DFT-r2SCAN gives Rh₄Mg₃As in I4/mmm, #139 an electronic DOS at the Fermi energy of 0.20 per eV per atom. DFT-r2SCAN predicts that PtNb₁₄Ti in Cmmm, #65 has an electronic DOS at the Fermi energy of 1.11 per eV per atom. DFT-r2SCAN gives Zr₅Ge₄ in Pnma, #62 an electronic DOS at the Fermi energy of 0.40 per eV per atom. DFT-r2SCAN gives Al₂Mo₃Ge₄ in C2, #5 an electronic DOS at the Fermi energy of 0.51 per eV per atom. DFT-r2SCAN gives Ru₂V₂Y in I4/mmm, #139 an electronic DOS at the Fermi energy of 0.72 per eV per atom. DFT-r2SCAN predicts that La₄CO₂S in P2/m, #10 has an electronic DOS at the Fermi energy of 0.34 per eV per atom. DFT-r2SCAN predicts that LaZn5 in P6/mmm has an electronic DOS at the Fermi energy of 0.34 per eV per atom. DFT-r2SCAN gives PdCu₄S₄ in I-42m, #121 an electronic DOS at the Fermi energy of 0.65 per eV per atom. DFT-r2SCAN gives GaNi₁₅Ge₄ in P4/mmm, #123 an electronic DOS at the Fermi energy of 0.53 per eV per atom. DFT-r2SCAN predicts that Ca2CoRu3B4 in P-4m2 has an electronic DOS at the Fermi energy of 0.34 per eV per atom. r2SCAN+rVV10 gives Sr2Au3ZnSb4 in P-4m2 an electronic DOS at the Fermi energy of 0.20 per eV per atom. DFT-r2SCAN gives Ir₅RhMg₂B₂ in P4/mbm, #127 an electronic DOS at the Fermi energy of 0.53 per eV per atom. DFT-r2SCAN predicts that Ir₂TaCa in P4/mmm, #123 has an electronic DOS at the Fermi energy of 0.51 per eV per atom. DFT-r2SCAN predicts that Rh₃MnCa₂As₄ in P-4m2, #115 has an electronic DOS at the Fermi energy of 0.60 per eV per atom. DFT-r2SCAN gives Rh5AgGa4 in P4/mmm an electronic DOS at the Fermi energy of 0.27 per eV per atom. r2SCAN+rVV10 predicts that Ni₂Te in P-3m1, #164 has an electronic DOS at the Fermi energy of 0.60 per eV per atom. DFT-r2SCAN gives NiSrGe in Pnma, #62 an electronic DOS at the Fermi energy of 0.54 per eV per atom. DFT-r2SCAN gives RuCrAs in Pnma, #62 an electronic DOS at the Fermi energy of 0.033 per eV per atom. DFT-r2SCAN predicts that Ga₄Pt₃NiY₂ in P-4m2, #115 has an electronic DOS at the Fermi energy of 0.53 per eV per atom. DFT-r2SCAN predicts that MnIr4Al5 in P4/mmm has an electronic DOS at the Fermi energy of 0.18 per eV per atom. DFT-r2SCAN gives Y8RhGa3 in P63mc an electronic DOS at the Fermi energy of 0.086 per eV per atom. DFT-r2SCAN gives In₃Zr₂ in Fdd2, #43 an electronic DOS at the Fermi energy of 0.43 per eV per atom. DFT-r2SCAN predicts that Ga₅In in Immm, #71 has an electronic DOS at the Fermi energy of 0.31 per eV per atom. r2SCAN+rVV10 gives Y₃LaCa₄Se₈ in R-3m, #166 an electronic DOS at the Fermi energy of 0.40 per eV per atom. DFT-r2SCAN predicts that CuNiYLa in Amm2, #38 has an electronic DOS at the Fermi energy of 0.88 per eV per atom. DFT-r2SCAN gives CuPt₄ in R-3m, #166 an electronic DOS at the Fermi energy of 1.20 per eV per atom. DFT-r2SCAN predicts that Ga₂Pt₄Y₃ in C2/m, #12 has an electronic DOS at the Fermi energy of 0.64 per eV per atom. DFT-r2SCAN predicts that WAl6Ge in Pm-3 has an electronic DOS at the Fermi energy of 0.31 per eV per atom. DFT-r2SCAN gives VNbAs in Pnma, #62 an electronic DOS at the Fermi energy of 0.64 per eV per atom. DFT-r2SCAN predicts that Ir₃W₂B₅ in Imm2, #44 has an electronic DOS at the Fermi energy of 0.27 per eV per atom. DFT-r2SCAN predicts that Al₈Ir₄Fe₃ in Pm-3m, #221 has an electronic DOS at the Fermi energy of 0.34 per eV per atom. DFT-r2SCAN predicts that GaZnTiHf in I-4m2, #119 has an electronic DOS at the Fermi energy of 0.59 per eV per atom.